Simulation summary

Y2IrPdGa4 (Amm2); r²SCAN; plasma frequency 4.24 eV; rms Fermi velocity 5.15 ×10⁵ m/s; resistivity times mean free path 14.9 ×10⁻¹⁶ Ω m²; lowest plasma frequency 3.47 eV; highest plasma frequency 5.02 eV; resistivity times mean free path along best axis 10.6 ×10⁻¹⁶ Ω m²
rhombohedral Ag3NO3Se (R3c), As substituting for N (As_N), 1/4 substitution; r2SCAN+D3(BJ)-ATM; substitution energy -1.01 eV
Mg2Sn2As3P (C2); a thermal average over PBEsol's bands (fitted to HSE06's, with spin-orbit coupling); holes' conductivity mass on HSE06's bands 0.539 mₑ
Rh5RuAl6 (Cmmm); r2SCAN+rVV10; formation energy -1.12 eV per atom